Crystal & Symmetry & System & Method & Remark & Result \\
\hline
Ni₂As₂O₇ & P1, #1 & - & hybrid DFT (HSE06) & - & calculated E_g (direct) 4.35 eV \\
Ba₂YS₃(0 1 0) slab & C2/m, #12 & slab thickness = 6.3 Å & DFT-PBEsol & - & DOS within ~0.2 eV of E_F 0.379 states/eV per atom \\
MgSn₂O₃ & Pmmn, #59 & neutral vacancy on the tin sublattice (VSn), 24 atoms per supercell & r2SCAN+D3(BJ) & doubtful & calculated occupied-unoccupied gap 0.106 eV \\
Zn₂Ge₃O₈ & C2/m, #12 & - & DFT (r2SCAN) & - & rms vibrational amplitude of Zn in the a direction at 298 K 0.076 Å; RMS atomic displacement (Zn, b axis, 298 K) 0.075 Å; u_rms of Zn along c at 298 K 0.078 Å; rms vibrational amplitude of Ge in the a direction at 298 K 0.069 Å; RMS atomic displacement (Ge, b axis, 298 K) 0.061 Å; u_rms of Ge along c at 298 K 0.055 Å \\
FeB₂ & Pnma, #62 & - & DFT (r2SCAN) & - & elastic stiffness constant C11 637 GPa; elastic stiffness constant C12 181 GPa; elastic stiffness constant C13 152 GPa; elastic stiffness constant C22 774 GPa; elastic stiffness constant C23 133 GPa; elastic stiffness constant C33 616 GPa \\
Cu(111)/1L-MoSi₂N₄ junction & - & - & r2SCAN+rVV10 with HSE06 band edges & this method failed a lab check: a barrier's change between two contacts, against spectra & n-type Schottky barrier height 0.616 eV; p-type Schottky barrier height 1.761 eV \\
CuH₁₀C₁₀P₂O₂I & C2, #5 & - & r2SCAN+rVV10 and r2SCAN & - & conduction-band Fröhlich electron–phonon coupling constant 1.71; electron polaron binding energy 56 meV; electron polaron mass 5.0 m_0; hole–LO-phonon Fröhlich coupling α_h 1.26; E_bind of the hole polaron 42 meV; mean polar LO phonon energy 33 meV \\
Ca₄Co₃Ir₃Pb₂ & R3̄m, #166 & biaxial ε_∥ = +3%, (0001) plane & PBEsol+DMFT & - & largest persistent d-electron local moment in the paramagnet 1.267 μB; instantaneous d-shell moment (maximum over sites) 1.710 μB; QP mass enhancement 4.343 \\
CaTiTeO₆(112̄2) slab & P312, #149 & terminated by O over 2 O, from the bulk band edges & hybrid DFT (HSE06) & - & surface ionization energy 8.65 eV \\
Cu₂ZnSiSe₃S & Cm, #8 & calculated at 600 K & DFT (r2SCAN) & - & frequency at 50% cumulative lattice thermal conductivity 31 cm-1; frequency at 90% cumulative lattice thermal conductivity 61 cm-1 \\
FePt₄Ni₄ & I4/mmm, #139 & - & LDA (VWN) & - & DOS within ~0.4 eV of E_F 1.147 states/eV per atom; electron spin polarization in an energy window around E_F -20.48 %; largest atomic spin magnetic moment 2.904 μB \\
AgCrHfS₄ & Cm, #8 & - & DFT (r2SCAN) & - & Cr–S nearest-neighbor distance 2.43 Å; Hf–S nearest-neighbor distance 2.52 Å; Ag–S nearest-neighbor distance 2.58 Å \\